Computed values

Formula; Symmetry; experimental value; Theory; Result
Ba3AgIn2; Cmmm; -; DFT (r2SCAN); "energy above the convex hull 37 meV per atom; cohesive energy (E_coh) 2.73 eV atom⁻¹; total density of states (TDOS) at E_F 0.49 per eV per atom; unrenormalised electronic heat capacity coefficient 6.96 mJ/(mol K²); theoretical density 5.65 g/cm³"
ScTiAu4Al2; P4/mmm; -; DFT (r2SCAN); "energy above the convex hull 41 meV per atom; cohesive energy (E_coh) 4.31 eV atom⁻¹; total density of states (TDOS) at E_F 0.31 per eV per atom; unrenormalised electronic heat capacity coefficient 5.76 mJ/(mol K²); theoretical density 11.41 g/cm³; formation energy with SOC -0.633 eV atom⁻¹"
Ba2AuZn3Al4; P-4m2; -; DFT (r2SCAN); "energy above the convex hull 57 meV per atom; cohesive energy (E_coh) 2.96 eV atom⁻¹; total density of states (TDOS) at E_F 0.48 per eV per atom; unrenormalised electronic heat capacity coefficient 11.2 mJ/(mol K²); theoretical density 5.69 g/cm³; formation energy with SOC -0.343 eV atom⁻¹"
Ba2RuIrGa6; Fm-3m; -; DFT (r2SCAN); "energy above the convex hull 16 meV per atom; cohesive energy (E_coh) 4.00 eV atom⁻¹; total density of states (TDOS) at E_F 0.34 per eV per atom; unrenormalised electronic heat capacity coefficient 8.0 mJ/(mol K²); theoretical density 7.23 g/cm³; formation energy with SOC -0.542 eV atom⁻¹"
C15b-type YbCu4In; -; Sommerfeld coefficient 49.98 mJ/(mol K²) (C15b (AuBe5 type), low-temperature phase below valence transition); DFT (r2SCAN); "energy above the convex hull 0.0 meV per atom; cohesive energy (E_coh) 3.60 eV atom⁻¹; total density of states (TDOS) at E_F 0.65 per eV per atom; unrenormalised electronic heat capacity coefficient 9.24 mJ/(mol K²); theoretical density 9.83 g/cm³; formation energy with SOC -0.277 eV atom⁻¹"
SrFePdP; P4/nmm; -; DFT (r2SCAN); "energy above the convex hull 187 meV per atom; cohesive energy (E_coh) 4.14 eV atom⁻¹; total density of states (TDOS) at E_F 0.33 per eV per atom; unrenormalised electronic heat capacity coefficient 3.16 mJ/(mol K²); theoretical density 5.91 g/cm³"
Ba4Au3Sn; Pmm2; -; DFT (r2SCAN); "energy above the convex hull 56 meV per atom; cohesive energy (E_coh) 3.46 eV atom⁻¹; total density of states (TDOS) at E_F 0.65 per eV per atom; unrenormalised electronic heat capacity coefficient 12.24 mJ/(mol K²); theoretical density 7.40 g/cm³; formation energy with SOC -0.744 eV atom⁻¹"
ZrRh2Zn; P4/mmm; -; DFT (r2SCAN); "energy above the convex hull 15 meV per atom; cohesive energy (E_coh) 5.34 eV atom⁻¹; total density of states (TDOS) at E_F 0.15 per eV per atom; unrenormalised electronic heat capacity coefficient 1.40 mJ/(mol K²); theoretical density 9.89 g/cm³"
Ta2MoS6; C2/m; -; r2SCAN+rVV10; "energy above the convex hull 63 meV per atom; cohesive energy (E_coh) 5.65 eV atom⁻¹; total density of states (TDOS) at E_F 0.26 per eV per atom; unrenormalised electronic heat capacity coefficient 5.40 mJ/(mol K²); theoretical density 6.12 g/cm³; formation energy with SOC -1.072 eV atom⁻¹"
Ba5Sr2Mg; Pmc21; -; DFT (r2SCAN); "energy above the convex hull 31 meV per atom; cohesive energy (E_coh) 1.94 eV atom⁻¹; total density of states (TDOS) at E_F 0.91 per eV per atom; unrenormalised electronic heat capacity coefficient 17.12 mJ/(mol K²); theoretical density 3.15 g/cm³"
Ca2Mg3Ag4; Cmce; -; DFT (r2SCAN); "energy above the convex hull 38 meV per atom; cohesive energy (E_coh) 2.52 eV atom⁻¹; total density of states (TDOS) at E_F 0.47 per eV per atom; unrenormalised electronic heat capacity coefficient 9.99 mJ/(mol K²); theoretical density 4.81 g/cm³"
Rb2CrAs2; Ibam; -; r2SCAN+rVV10; "energy above the convex hull 46 meV per atom; cohesive energy (E_coh) 2.77 eV atom⁻¹; total density of states (TDOS) at E_F 0.69 per eV per atom; unrenormalised electronic heat capacity coefficient 8.20 mJ/(mol K²); theoretical density 3.85 g/cm³"
V5Fe3; P4/mmm; -; DFT (r2SCAN); "energy above the convex hull 19 meV per atom; cohesive energy (E_coh) 4.75 eV atom⁻¹; total density of states (TDOS) at E_F 0.74 per eV per atom; unrenormalised electronic heat capacity coefficient 13.92 mJ/(mol K²); theoretical density 6.86 g/cm³"
SrZr2Pt2; I4/mmm; -; DFT (r2SCAN); "energy above the convex hull 69 meV per atom; cohesive energy (E_coh) 5.81 eV atom⁻¹; total density of states (TDOS) at E_F 0.52 per eV per atom; unrenormalised electronic heat capacity coefficient 6.10 mJ/(mol K²); theoretical density 9.21 g/cm³; formation energy with SOC -0.896 eV atom⁻¹"
SrIrAl2; Cmcm; -; DFT (r2SCAN); "energy above the convex hull 0.0 meV per atom; cohesive energy (E_coh) 4.75 eV atom⁻¹; total density of states (TDOS) at E_F 0.41 per eV per atom; unrenormalised electronic heat capacity coefficient 3.84 mJ/(mol K²); theoretical density 6.24 g/cm³; formation energy with SOC -0.712 eV atom⁻¹"
TaRhPd2; P4/mmm; -; DFT (r2SCAN); "energy above the convex hull 27 meV per atom; cohesive energy (E_coh) 5.91 eV atom⁻¹; total density of states (TDOS) at E_F 0.14 per eV per atom; unrenormalised electronic heat capacity coefficient 1.36 mJ/(mol K²); theoretical density 13.81 g/cm³; formation energy with SOC -0.513 eV atom⁻¹"